1. CaPb₂IrO₆ in P2₁/c, monoclinic: r2SCAN meta-GGA max. atomic moment 0.93 μ_B, saturation magnetization 0.00 T, unsigned degree of spin polarisation at EF 0.00 %, energy change from FM to the most stable non-FM ordering -134.1 meV per magnetic atom
2. NaFe₄B₂N₂F₁₀ in P2₁, monoclinic: r²SCAN+U max. atomic moment 3.98 μ_B, saturation magnetization 0.00 T, energy change from FM to the most stable non-FM ordering -25 meV per magnetic atom
3. Ti4Cr2AlSn in P-4m2: r2SCAN meta-GGA max. atomic moment 3.25 μ_B, saturation magnetization 0.08 T, unsigned degree of spin polarisation at EF 78 %
4. Sr₂BiRuO₆ in C2/m, monoclinic: r2SCAN meta-GGA max. atomic moment 1.60 μ_B, saturation magnetization 0.00 T, energy change from FM to the most stable non-FM ordering -35 meV per magnetic atom
5. CaRuO4 in P2/c: r2SCAN meta-GGA max. atomic moment 0.78 μ_B, saturation magnetization 0.00 T, energy change from FM to the most stable non-FM ordering -41 meV per magnetic atom
6. Fe5GaAl2 in P4/mmm: r2SCAN meta-GGA max. atomic moment 2.80 μ_B, saturation magnetization 1.41 T, unsigned degree of spin polarisation at EF 42 %, energy change from FM to the most stable non-FM ordering 19 meV per magnetic atom
7. Mn₃P in I4mm, tetragonal: r2SCAN meta-GGA max. atomic moment 3.37 μ_B, saturation magnetization 0.00 T, unsigned degree of spin polarisation at EF 0.00 %, energy change from FM to the most stable non-FM ordering -48 meV per magnetic atom
8. YbCuW₂O₈ in P2/c, monoclinic: r²SCAN+U (remark: the magnetic order is undecided) max. atomic moment 0.73 μ_B, saturation magnetization 0.08 T, unsigned degree of spin polarisation at EF 100 %, energy change from FM to the most stable non-FM ordering -3 meV per magnetic atom
9. FeMoO₄ in Cmmm, orthorhombic: r²SCAN+U max. atomic moment 3.98 μ_B, saturation magnetization 0.00 T, energy change from FM to the most stable non-FM ordering -80 meV per magnetic atom
10. ZnNi₂WO₆ in R3, rhombohedral: r2SCAN meta-GGA max. atomic moment 1.60 μ_B, saturation magnetization 0.00 T, energy change from FM to the most stable non-FM ordering -27 meV per magnetic atom
11. Gd₆NiTe₂ in P6̄2m, hexagonal: r2SCAN meta-GGA max. atomic moment 7.48 μ_B, saturation magnetization 2.25 T, unsigned degree of spin polarisation at EF 12 %, energy change from FM to the most stable non-FM ordering 31 meV per magnetic atom
12. Li₂Fe₂Mo₃O₁₂ in Pbcn, orthorhombic: r²SCAN+U max. atomic moment 3.42 μ_B, saturation magnetization 0.00 T, energy change from FM to the most stable non-FM ordering -3 meV per magnetic atom
13. Ti₃CrCo₄Si₄ in Pmc2₁, orthorhombic: r2SCAN meta-GGA max. atomic moment 2.72 μ_B, saturation magnetization 0.00 T, unsigned degree of spin polarisation at EF 0.00 %, energy change from FM to the most stable non-FM ordering -79 meV per magnetic atom
14. D03 Fe₃Al: r2SCAN meta-GGA max. atomic moment 2.64 μ_B, saturation magnetization 1.788 T, unsigned degree of spin polarisation at EF 71 %, energy change from FM to the most stable non-FM ordering 121 meV per magnetic atom [experimental value: ordered moment = 1.46 μB (for Fe, Fe II site, average), saturation magnetisation = 1.1 T (293 K)]
15. Sr2CoPdO4 in Pmn21: r²SCAN+U max. atomic moment 2.50 μ_B, saturation magnetization 0.00 T, energy change from FM to the most stable non-FM ordering -44 meV per magnetic atom
16. Ca2MnGe2O7 in P-421m: HSE06 hybrid DFT max. atomic moment 4.03 μ_B, saturation magnetization 0.00 T, energy change from FM to the most stable non-FM ordering -3 meV per magnetic atom
17. Cu₉Ta₈O₂₄ in C2/m, monoclinic: r2SCAN meta-GGA (remark: the magnetic order is undecided) max. atomic moment 0.06 μ_B, saturation magnetization 0.02 T
18. SrCrF4 in I4/mcm: r2SCAN meta-GGA (remark: the magnetic order is undecided) max. atomic moment 3.04 μ_B, saturation magnetization 0.53 T, energy change from FM to the most stable non-FM ordering 0.0 meV per magnetic atom
19. MgTiS₂ in P6₃/mmc, hexagonal: r2SCAN meta-GGA max. atomic moment 0.48 μ_B, saturation magnetization 0.00 T, energy change from FM to the most stable non-FM ordering -3 meV per magnetic atom
20. La₆BiO₁₂ in R3̄, rhombohedral: r2SCAN meta-GGA max. atomic moment 0.16 μ_B, saturation magnetization 0.04 T, unsigned degree of spin polarisation at EF 99 %, energy change from FM to the most stable non-FM ordering 11 meV per magnetic atom
21. Mn in I4̄3m, cubic: r2SCAN meta-GGA max. atomic moment 3.93 μ_B, saturation magnetization 0.30 T, unsigned degree of spin polarisation at EF 14 % [experimental value: ordered moment = 0.5 μB (α (A12), for Mn, 24g1 site)]
22. InRuO₄ in P2₁/c, monoclinic: r2SCAN meta-GGA max. atomic moment 1.36 μ_B, saturation magnetization 0.00 T
23. AlW₂O₆ in P4₂/mnm, tetragonal: r2SCAN meta-GGA max. atomic moment 0.16 μ_B, saturation magnetization 0.00 T, energy change from FM to the most stable non-FM ordering -17.5 meV per magnetic atom
24. FeBe₃ in Pm3̄m, cubic: r2SCAN meta-GGA max. atomic moment 1.85 μ_B, saturation magnetization 0.59 T, unsigned degree of spin polarisation at EF 57 %, energy change from FM to the most stable non-FM ordering 184 meV per magnetic atom